## SrGaAlS$_4$ (P4/nbm)
DFT (r2SCAN) results
electron band mass: 0.40 mₑ

## CaLaPt (Amm2)
DFT (r2SCAN) results
Fermi-level DOS including spin-orbit effects: 0.74 per eV per atom
SOC-corrected cohesive energy: 4.48 eV per atom